Computed values

Crystal	Symmetry	Case	Theory	Result
Mo2 O3	R-3c	-	PBEsol+DMFT	highest long-lived on-site d-electron moment in the paramagnetic (PM) phase 0.045 μB; largest instantaneous d-electron local moment 1.627 μB; quasiparticle mass renormalisation 1.138
Co2 Cu3 Pt2	I4mm	-	PBEsol+DMFT	highest long-lived on-site d-electron moment in the paramagnetic (PM) phase 1.607 μB; largest instantaneous d-electron local moment 1.848 μB
NiAl	P6/mmm	-	PBEsol+DMFT	highest long-lived on-site d-electron moment in the paramagnetic (PM) phase 0.051 μB; largest instantaneous d-electron local moment 0.972 μB; quasiparticle mass renormalisation 1.170
4Ha-NbSe2	-	-	PBEsol+DMFT	highest long-lived on-site d-electron moment in the paramagnetic (PM) phase 0.286 μB; largest instantaneous d-electron local moment 1.714 μB
N3 Sc2 Ti1	P-3m1	-	PBEsol+DMFT	highest long-lived on-site d-electron moment in the paramagnetic (PM) phase 0.068 μB; largest instantaneous d-electron local moment 1.371 μB; quasiparticle mass renormalisation 1.119
ordered MgMnS1.5Se0.5	R3m	on the lattice of Mg2Cd2S3Se	PBEsol+DMFT	highest long-lived on-site d-electron moment in the paramagnetic (PM) phase 4.824 μB; largest instantaneous d-electron local moment 4.842 μB
Ba1 Ge1 Rh1 Si2	I4mm	-	PBEsol+DMFT	highest long-lived on-site d-electron moment in the paramagnetic (PM) phase 0.031 μB; largest instantaneous d-electron local moment 1.114 μB; quasiparticle mass renormalisation 1.024
Mn1 Se1	Amm2	point defect As_Se (5-fold site), 1 in 12	PBEsol+DMFT	highest long-lived on-site d-electron moment in the paramagnetic (PM) phase 4.767 μB; largest instantaneous d-electron local moment 4.791 μB
ordered YNi2GeSb0.5As0.5	Amm2	-	PBEsol+DMFT	highest long-lived on-site d-electron moment in the paramagnetic (PM) phase 0.041 μB; largest instantaneous d-electron local moment 0.956 μB; quasiparticle mass renormalisation 1.158
Cl6 Cs2 Li1 Mn1	Fm-3m	-	PBEsol+DMFT	highest long-lived on-site d-electron moment in the paramagnetic (PM) phase 4.103 μB; largest instantaneous d-electron local moment 4.197 μB
Sb1 Ti3 (111) surface	Pm-3m	4.7 Å film	PBEsol+DMFT	highest long-lived on-site d-electron moment in the paramagnetic (PM) phase 0.336 μB; largest instantaneous d-electron local moment 1.721 μB; quasiparticle mass renormalisation 1.323
Al3 La4 Ni1	Pmm2	on the lattice of La4NiGa3	PBEsol+DMFT	highest long-lived on-site d-electron moment in the paramagnetic (PM) phase 0.062 μB; largest instantaneous d-electron local moment 1.005 μB; quasiparticle mass renormalisation 1.034
Cr1 Ir3	Pm-3m	+3% uniaxial strain along [111]	PBEsol+DMFT	highest long-lived on-site d-electron moment in the paramagnetic (PM) phase 1.214 μB; largest instantaneous d-electron local moment 2.373 μB; quasiparticle mass renormalisation 1.922
Br6 Cr1 Cs2	Fm-3m	-	PBEsol+DMFT	highest long-lived on-site d-electron moment in the paramagnetic (PM) phase 3.152 μB; largest instantaneous d-electron local moment 3.387 μB
FeSi-type RuSi	P213	-	PBEsol+DMFT	highest long-lived on-site d-electron moment in the paramagnetic (PM) phase 0.060 μB; largest instantaneous d-electron local moment 1.419 μB
ordered W0.5Mo0.5Si0.5Ge1.5	Amm2	-	PBEsol+DMFT	highest long-lived on-site d-electron moment in the paramagnetic (PM) phase 0.028 μB; largest instantaneous d-electron local moment 1.697 μB; quasiparticle mass renormalisation 1.037
Fe3 Sn1	P63/mmc	-	PBEsol+DMFT	highest long-lived on-site d-electron moment in the paramagnetic (PM) phase 1.645 μB; largest instantaneous d-electron local moment 2.249 μB; quasiparticle mass renormalisation 4.323
Mn1 S4 Y2	Fd-3m	+3% uniaxial strain along [001]	PBEsol+DMFT	highest long-lived on-site d-electron moment in the paramagnetic (PM) phase 4.754 μB; largest instantaneous d-electron local moment 4.780 μB
F2 Mn1 S6	C2/m	-3.6% biaxial strain in the (010) plane, other dimensions held	PBEsol+DMFT	highest long-lived on-site d-electron moment in the paramagnetic (PM) phase 4.868 μB; largest instantaneous d-electron local moment 4.881 μB
Ir3 Ru1	I4/mmm	-	PBEsol+DMFT	highest long-lived on-site d-electron moment in the paramagnetic (PM) phase 0.108 μB; largest instantaneous d-electron local moment 1.564 μB; quasiparticle mass renormalisation 1.059
1T-CrTe2	-	on the lattice of NbTe2	PBEsol+DMFT	highest long-lived on-site d-electron moment in the paramagnetic (PM) phase 3.077 μB; largest instantaneous d-electron local moment 3.352 μB
Co2Se3	-	(0001) film, about 10 Å thick, with Mn for the outermost Co	PBEsol+DMFT	highest long-lived on-site d-electron moment in the paramagnetic (PM) phase 3.075 μB; largest instantaneous d-electron local moment 3.334 μB
Cr1 P1 Pd1	-	(10-10) thin film, about 11 Å thick, with Mn for the outermost Cr	PBEsol+DMFT	highest long-lived on-site d-electron moment in the paramagnetic (PM) phase 3.650 μB; largest instantaneous d-electron local moment 3.776 μB
SrCaRh2Ge2	P4mm	Pb substituting for Ge (site 2 of 2), 25% Pb	PBEsol+DMFT	highest long-lived on-site d-electron moment in the paramagnetic (PM) phase 0.052 μB; largest instantaneous d-electron local moment 1.147 μB
Co3Ni	P63/mmc	at 8 GPa	PBEsol+DMFT	highest long-lived on-site d-electron moment in the paramagnetic (PM) phase 0.782 μB; largest instantaneous d-electron local moment 1.599 μB; quasiparticle mass renormalisation 2.208
Co4Pt6Ni2CuAu3	P1	-	PBEsol+DMFT	highest long-lived on-site d-electron moment in the paramagnetic (PM) phase 1.657 μB; largest instantaneous d-electron local moment 1.897 μB
S3 Se1 V3	Cm	-	PBEsol+DMFT	highest long-lived on-site d-electron moment in the paramagnetic (PM) phase 2.244 μB; largest instantaneous d-electron local moment 2.608 μB
C1 Ca1 Ni1	P42/mmc	-	PBEsol+DMFT	highest long-lived on-site d-electron moment in the paramagnetic (PM) phase 0.000 μB; largest instantaneous d-electron local moment 0.929 μB; quasiparticle mass renormalisation 1.072
Co3 Ir2 Ni3	Pmm2	1 + 1 superlattice	PBEsol+DMFT	highest long-lived on-site d-electron moment in the paramagnetic (PM) phase 0.943 μB; largest instantaneous d-electron local moment 1.679 μB; quasiparticle mass renormalisation 2.145
Fe2 Mg1 Mn1 N1	P4/mmm	+2% biaxial strain in the (001) plane	PBEsol+DMFT	highest long-lived on-site d-electron moment in the paramagnetic (PM) phase 2.035 μB; largest instantaneous d-electron local moment 2.666 μB
L21 NbCo2Al	-	-	PBEsol+DMFT	highest long-lived on-site d-electron moment in the paramagnetic (PM) phase 0.568 μB; largest instantaneous d-electron local moment 1.709 μB; quasiparticle mass renormalisation 2.066
Cr1 N4 Ti1 V2	Imma	Imma order with 62% unlike pairs	PBEsol+DMFT	highest long-lived on-site d-electron moment in the paramagnetic (PM) phase 2.113 μB; largest instantaneous d-electron local moment 2.589 μB